- K2CaH2I2 (P4/mmm): PBE+D3(BJ) conventional cell volume 222.8 Å³, number of formula units Z 1
- FeZrOF5 (Cmcm): GGA-PBE conventional cell volume 538.6 Å³, number of formula units Z 4
- Y₂Mg₂Si₂Te (R3m): r2SCAN+rVV10 unit cell volume (hexagonal axes, Z = 3) 545.6 Å³
- Zr₆CuAs₂ (P-62m): r²SCAN conventional cell volume 177.9 Å³, number of atoms in the cell 9
- Tl₂Zr₃Te₆ (C2/m): r2SCAN+rVV10 unit cell volume (Z = 2) 709.3 Å³
- Pt₃S₄Se₂ (C2/m): r2SCAN+D3(BJ) unit cell volume (18 atoms) 352.1 Å³
- CrMoO₃ (R-3c): r²SCAN unit cell volume (hexagonal axes) 341.2 Å³, number of formula units Z 6
- Ni₉ZnSb₂ (P4/mmm): r²SCAN volume of the conventional unit cell (Z = 1) 144.5 Å³
- Ti₄TaRu₃Al₂ (P4mm): GGA-PBEsol unit cell volume (Z = 1) 150.4 Å³
- Li₂RhPtGa₄ (R-3m): r²SCAN unit-cell volume (hexagonal axes, 24 atoms) 333.2 Å³
- CaMgIn (P4/nmm): r²SCAN volume of the unit cell 167.1 Å³, number of atoms in the cell 6, volume per atom 27.85 Å³
- CoIn₄ (Im-3m): PET-OMat-S (machine-learned potential) cell volume V 234.1 Å³, number of formula units Z 2